First-principles data

With r²SCAN, we obtain for amorphous Fe54Co20P17B9 (remark: a learned potential made the glass) a density of 7.24 g/cm³.
With r²SCAN+U, we obtain for CsMn2V2O7Cl (Pma2) a largest atomic moment of 4.14 μB, a magnetisation of 0.00 T and a lead of parallel spins over the best other order of -15 meV per magnetic atom.
With r²SCAN, we obtain for Ca3Cu2Ge4 (C2/m) a field gradient Vzz (Cu) of 4.69 ×10²¹ V/m², a field gradient's asymmetry (Cu) of 0.12, a quadrupole coupling size (Cu) of 24.9 MHz and a highest NQR line (Cu) of 12.5 MHz.
With r²SCAN, we obtain for P3V5 (P63/mcm, #193) a net magnetic moment of 0.01 μB per atom.